First-principles data

At the HSE level, Cl on O's site in amorphous TiO2 (mean over sites) (remark: this method missed its lab check; a learned potential made the glass) shows an Et − EV, vertical transition 0 → +1 of 2.50 eV and an E_CBM − ε_vert(0→+1) of 1.74 eV.
According to HSE, interstitial N in amorphous Al2O3 (mean over sites) (remark: this method missed its lab check; a learned potential made the glass; only 3 of 6 sites gave a value) has an Et − EV, vertical transition -2 → -1 of 0.93 eV and an E_CBM − ε_vert(-2→-1) of 4.57 eV.